Q: What does r²SCAN, for the best-conducting or the mean polarisation give for Ca2LaAgCu2O6 (space group P4/mmm)?
A: The photon energy at which transitions between bands give an ε2 of 1 for the best-conducting or the mean polarisation is 0.47 eV and the energy of the lowest plasmon for the best-conducting or the mean polarisation is 2.00 eV.